| Compound | Symmetry | Functional | Result |
|---|---|---|---|
| cubic BaTiO3 | - | PET-MAD-S 1.6 (machine-learned potential) | unit-cell volume (5 atoms) 63.71 Å³ |
| MgZnTe2 | R3m, no. 160 | DFT-HSE06 | unit cell volume (hexagonal axes) 375.6 Å³; number of formula units Z 3 |